Calculated properties

CrV2(PO4)3 (space group C2/c) by r2SCAN+U -> distance to the next valence band of its spin 0.00 eV
orthorhombic Na2InCrF8 (space group Cmmm, no. 65) by r2SCAN+U -> distance to the next valence band of its spin 0.00 eV, distance to the valence top of the other spin 2.05 eV